First-principles data

the crystalline NbTa–a-Al₂O₃ interface, with 2 O/nm² at the interface was studied in r2SCAN with HSE06 band edges (remark: a learned potential made the glass; doubtful), where its Schottky barrier height for holes equals 4.382 eV.
Within r2SCAN+rVV10 with HSE06 band edges, 1L BiOCl in contact with Mo(100) (remark: this method failed a lab check: a barrier's change between two contacts, against spectra) is found to have a Schottky barrier height for holes of 4.066 eV.
Within r2SCAN with HSE06 band edges, the Be₃Mo–a-ZrO₂ interface (remark: a learned potential made the glass; doubtful) is found to have a Schottky barrier height for holes of 4.08 eV.
R-3m Bi3Se4(0001) on C2/c Bi2Se3O10(110) was studied in r2SCAN+rVV10 with HSE06 band edges (remark: this method failed a lab check: a barrier's change between two metals on one substrate), where its Schottky barrier height for holes equals 3.15 eV.
crystalline Ni3Ru on amorphous Al2O3 with 4.5 O/nm² between them was studied in r2SCAN with HSE06 band edges (remark: a learned potential made the glass; doubtful), where its Schottky barrier height for holes equals 2.745 eV.
the Mg₃Ba–a-SiO₂ interface was studied in r2SCAN with HSE06 band edges (remark: a learned potential made the glass; doubtful), where its Schottky barrier height for holes equals 6.33 eV.
1L PbI₂ in contact with Pt(110) was studied in r2SCAN+rVV10 with HSE06 band edges (remark: the sheet didn't stay whole; this method failed a lab check: a barrier's change between two contacts, against spectra), where its Schottky barrier height for holes equals 1.743 eV.
a-Sr₀.₈Mg₀.₂O on a GaN substrate was studied in r2SCAN with hybrid band edges (remark: a learned potential made the glass), where its valence-band edge of GaN above that of Sr0.8Mg0.2O equals 0.226 eV.
Within r2SCAN with HSE06 band edges, the MgSi–a-HfO₂ interface (remark: a learned potential made the glass; doubtful) is found to have a Schottky barrier height for holes of 4.43 eV.
Within r2SCAN with HSE06 band edges, CuSc on amorphous Al2O3 (remark: a learned potential made the glass; doubtful) is found to have a Schottky barrier height for holes of 4.966 eV.
monolayer BiOCl on NiTe2 was studied in r2SCAN+rVV10 with HSE06 band edges (remark: this method failed a lab check: a barrier's change between two contacts, against spectra), where its Schottky barrier height for holes equals 3.52 eV.
Within r2SCAN with HSE06 band edges, the Mo₃Au–a-SiO₂ interface (remark: a learned potential made the glass; doubtful) is found to have a Schottky barrier height for holes of 4.999 eV.
the tetragonal Zr₃Te(100)/rock-salt MgO(100) interface was studied in r2SCAN+rVV10 with HSE06 band edges (remark: this method failed a lab check: a barrier's change between two metals on one substrate), where its Schottky barrier height for holes equals 4.93 eV.
the MoV–a-ZrO₂ interface was studied in r2SCAN with HSE06 band edges (remark: a learned potential made the glass; doubtful), where its Schottky barrier height for holes equals 3.95 eV.
the NiRu–a-Al₂O₃ interface was studied in r2SCAN with HSE06 band edges (remark: a learned potential made the glass; doubtful), where its Schottky barrier height for holes equals 3.905 eV.
the Ag₃W–a-ZrO₂ interface was studied in r2SCAN with HSE06 band edges (remark: a learned potential made the glass; doubtful), where its Schottky barrier height for holes equals 3.92 eV.